Simulation summary

Calculations on Al₄PAsSb₂ (P3m1) with r²SCAN yield a CBM effective mass of 0.24 mₑ.

Calculations on AgAlC₄P₂N₂ (Cmm2) with AM05 yield a CBM effective mass of 1.85 mₑ.

With AM05, we obtain for GaAlSb₂ (Pmm2) a CBM effective mass of 0.05 mₑ.

Calculations on Na2Al2SSe3 (C2) with r²SCAN yield a CBM effective mass of 0.26 mₑ.

Calculations on N (elemental nitrogen) (Immm) with r2SCAN+D3(BJ) yield a CBM effective mass of 2.06 mₑ.

Calculations on P₈SeS₃ (Cm) with r2SCAN+D3(BJ) yield a CBM effective mass of 0.27 mₑ.

With r²SCAN, we obtain for Ag2CdSiS4 (I-42m) a CBM effective mass of 0.21 mₑ.

Calculations on PuTeBr (Cmcm) with r2SCAN+rVV10 yield a CBM effective mass of 6.00 mₑ.

With DFT-LDA, we obtain for CsSr₂O₆I (R3̄) a CBM effective mass of 0.60 mₑ.

Calculations on LiTaNb₂O₈ (Cm) with GGA-PBEsol (remark: doubtful) yield a CBM effective mass of 1.38 mₑ.

Calculations on C₈H₈ClCuN₂ (P1̄) with r2SCAN+rVV10 yield a CBM effective mass of 11.00 mₑ.

Calculations on LaMoN3 (Ama2) with r²SCAN yield a CBM effective mass of 0.51 mₑ.

With sX-LDA, we obtain for K₅CuAs₂ (R3̄m) a CBM effective mass of 0.17 mₑ.

Calculations on KTi₂Br₆ (C2/m) with r2SCAN+U+rVV10 yield a CBM effective mass of 4.10 mₑ.

With N12, we obtain for MgCdZn₂Se₄ (R3m) a CBM effective mass of 0.11 mₑ.

Calculations on Li₄NCl (R3̄m) (biaxially strained by +1% in the (0001) plane) with rev-vdW-DF2 yield a CBM effective mass of 0.39 mₑ.

With r2SCAN+D3(BJ), we obtain for CdZn₄S₅ (R3m) a CBM effective mass of 0.19 mₑ.

Calculations on Rb3Tl3SrBr8 (R-3m) with r2SCAN+rVV10 yield a CBM effective mass of 0.57 mₑ.

With r²SCAN, we obtain for ZnInGaO₄ (IGZO) (Cmcm) a CBM effective mass of 0.23 mₑ. As measured, ZnInGaO4 (amorphous) has an electron mass of 0.34 m_e.

Calculations on RbMgGaF₆ (Imma) with r²SCAN yield a CBM effective mass of 0.56 mₑ.

With r²SCAN, we obtain for MgAuF5 (P-1) (remark: doubtful) a CBM effective mass of 3.80 mₑ.

Calculations on Rb₃HCl₂ (P3̄m1) with r2SCAN+rVV10 yield a CBM effective mass of 0.49 mₑ.

With HSE, we obtain for BeCd₄S₅ (I4̄) a CBM effective mass of 0.20 mₑ.

Calculations on CuSbS₂ (copper antimony disulphide) (C2/c) with r²SCAN yield a CBM effective mass of 0.78 mₑ.

Calculations on Mg₂NaAlSe₄ (I4̄2m) with EV93 yield a CBM effective mass of 0.25 mₑ.

Calculations on Na₂SrSiO₄ (I4̄2m) with GGA-PBEsol yield a CBM effective mass of 0.42 mₑ.

Calculations on CsYTiS₄ (P2₁/m) with r2SCAN+rVV10 yield a CBM effective mass of 2.60 mₑ.

With r²SCAN, we obtain for Sr₃Al₂P₄ (C2/c) a CBM effective mass of 0.76 mₑ.

With r2SCAN+rVV10, we obtain for SnSO₄ (tin(II) sulfate) (Pnma) a CBM effective mass of 0.89 mₑ.

Calculations on NiSb(PO4)2 (P21/m) with r2SCAN+U yield a CBM effective mass of 1.50 mₑ.

Calculations on K₅AuO₂Se (P4/mmm) with SCAN+rVV10 yield a CBM effective mass of 0.87 mₑ.

With r2SCAN+rVV10, we obtain for NaSe₂ (disodium tetraselenide) (I4̄2d) a CBM effective mass of 1.90 mₑ.